First-principles data

According to rev-vdW-DF2, Mo2VReTe8 in #44 (+2% biaxial strain parallel to (010), zero out-of-plane strain) (remark: doubtful: the gap is so narrow that the bands may be inverted) has a hole mass (harmonic mean over directions) of 1.516 m_e. According to r2SCAN+rVV10, Y3Sb2Se in #71 has a permittivity at 633 nm (ε1) of 8.8 and a permittivity at 633 nm (ε2) of 6.1. According to r2SCAN, RuCuAl2 in #123 has a lowest optical phonon at the zone centre (negative if imaginary) of 146.2 cm⁻¹. According to HSE06 + spin-orbit coupling, n-type carriers in Rb2Si2O5 in #15 has a highest power factor over relaxation time (300 K) of 3.1 ×10¹⁰ W/(m K² s) and a highest power factor over relaxation time (900 K) of 15 ×10¹⁰ W/(m K² s). At the r2SCAN level, Lu2S3 in R-3c (at 300 K) shows a median free path (heat carriers) of 120 nm, a median speed (heat carriers) of 2.2 km/s and a median lifetime (heat carriers) of 50 ps. According to r2SCAN, the Ba3P3N7 (100) surface in #13 (terminated by a half-occupied layer of Ba, with N beneath) has an outer atoms move out from slab middle (Ba) of -0.31 Å. At the r2SCAN level, Cr2AlSi3 in P4mm shows a reflectance (450 nm) of 46 %, a reflectance (550 nm) of 46 %, a reflectance (633 nm) of 44 % and a reflectance (650 nm) of 43 %. At the r2SCAN + spin-orbit coupling level, n-type carriers in LaAl(BO3)2 in #148 (remark: The electrons are so heavy that they may hop rather than move in bands, which the calculation assumes) shows a highest power factor over relaxation time (300 K) of 7.2 ×10¹⁰ W/(m K² s), a highest power factor over relaxation time (600 K) of 6.4 ×10¹⁰ W/(m K² s) and a highest power factor over relaxation time (900 K) of 5.1 ×10¹⁰ W/(m K² s). At the r2SCAN + spin-orbit coupling level, gray As in #166 (remark: The undoped crystal's own electrons and holes change the coefficient by 10 μV/K or more up to 10²⁰ per cm³ at 300 K, up to 10²¹ at 600 K and up to 10²¹ at 900 K, and the second set's often at heavier doping and lower temperature too. Those values hang on the overlap, and on giving electrons and holes the same relaxation time. r2SCAN can close a real gap. HSE06 gives these bands no gap) shows a undoped carriers of each sign (300 K) of 3e+20 per cm³, a undoped carriers of each sign (600 K) of 3.2e+20 per cm³ and a undoped carriers of each sign (900 K) of 3.7e+20 per cm³. According to r2SCAN, Ca2PdAu3 in Pmm2 has a colour CIELAB (L*) of 70, a colour CIELAB (a*) of 4, a colour CIELAB (b*) of -2 and a colour CIELAB (C*) of 4. According to r2SCAN+rVV10, CuPt2F12 in #2 has an elastic constant (C45) of 2.3 GPa, an elastic constant (C46) of -1.4 GPa and an elastic constant (C56) of -5.8 GPa. At the PET-OMAD-S (machine-learned potential) level, CaScTiPt2 in I-4m2 shows a shear modulus (Hill average) of 25.72 GPa, a Young's modulus (Hill average) of 71.18 GPa, an elastic constant C11 of 125.2 GPa, an elastic constant C12 of 87.09 GPa, an elastic constant C13 of 87.79 GPa and an elastic constant C33 of 144.1 GPa. According to PET-OMat-S (machine-learned potential), CsRb2NbSe3Te in #8 (+3% strain along [010], no Poisson relaxation) has a lowest optical phonon at the zone centre (negative if imaginary) of 26.79 cm⁻¹. According to r2SCAN, Nb2RhGa3 in P63/mmc has a field gradient Vzz (Nb) of -1.14 ×10²¹ V/m², a field gradient's asymmetry (Nb) of 0.00, a quadrupole coupling size (Nb) of 8.83 MHz, a highest NQR line (Nb) of 1.47 MHz, a field gradient Vzz (Rh) of 2.06 ×10²¹ V/m² and a field gradient's asymmetry (Rh) of 0.00. At the r2SCAN with HSE06 band edges level, the Ni3Sb/AlN (0001) contact (remark: this method failed its lab check) shows an electron barrier of 2.40 eV and a hole barrier of 3.21 eV. At the r2SCAN level, HgRh2Se4 in #227 shows a mean Bader basin volume (Hg) of 27.2 Å³, a mean Bader basin volume (Rh) of 15.9 Å³ and a mean Bader basin volume (Se) of 23.7 Å³. According to r2SCAN, orthorhombic YbPdSn has a width of hyperbolic range of 0.00 eV and a mean interband ε2 from 800 to 2500 nm of 37. According to r2SCAN + spin-orbit coupling, hole transport in scheelite-type LaAsO4 (remark: The holes are so heavy that they may hop rather than move in bands, which the calculation assumes) has a highest power factor over relaxation time (300 K) of 21 ×10¹⁰ W/(m K² s), a highest power factor over relaxation time (600 K) of 28 ×10¹⁰ W/(m K² s) and a highest power factor over relaxation time (900 K) of 29 ×10¹⁰ W/(m K² s). According to r2SCAN, Ba2In2Sb3 in #12 has a root-mean-square Fermi velocity of 3.87 10⁵ m/s, a plasma frequency along a of 0.84 eV, a plasma frequency along b of 1.95 eV and a plasma frequency along c of 1.35 eV. According to BEEF-vdW, the (100) surface of Ti2NbGe2 in P4/mbm (10.2 Å film) has a density of states within about 0.2 eV of the Fermi level of 0.900 states/eV per atom. At the HSE06 level, PuMg2Sb2 in #164 shows a theoretical band gap of 0.00 eV. At the r2SCAN+rVV10 level, Sn3S in #25 shows a formation energy of -0.16 eV/atom. At the r2SCAN level, Ni3Zn2Ga2 in #166 shows an electrons per atom (filled shells, Ga 4p) of 2.7 and a band centre from the Fermi level (filled shells, Ga 4p) of -4.02 eV. At the r2SCAN level, Zr4NbGa3 in I4/mcm shows a quadrupole coupling size (Nb) of 71.6 MHz and a highest NQR line (Nb) of 11.9 MHz. According to HSE06, K2Be2Si6O15 in #36 has a theoretical band gap of 6.65 eV. At the r2SCAN level, HfRuCuSi2 in I-4m2 shows a volume of 14.5 Å³/atom. According to r2SCAN, a-Mo–W–B (52 at.% Mo, 33 at.% W and 15 at.% B) (remark: a learned potential made the glass) has a density of 12.684 g/cm³, a mean coordination of 12.367, a mean bond length of 2.771 Å and a formation energy of 0.208 eV/atom. According to r2SCAN, the Hf3Si2/Si (100) contact, with S segregated at the interface has an interface energy of 0.73 J/m². According to PBEsol, NbRuRhAl in #119 has a bulk modulus of 237 GPa. At the optB86b-vdW level, chalcopyrite ZnSnAs2 in #122 shows a bulk modulus of 57 GPa. At the MACE-MPA-0 (machine-learned potential) level, ordered ReSTe0.25Se0.75 in #160 shows a formation energy of -0.48 eV/atom. According to r2SCAN+rVV10, the Sr5Al2Sb6 (041) surface in #55 has a surface energy of 0.67 J/m2.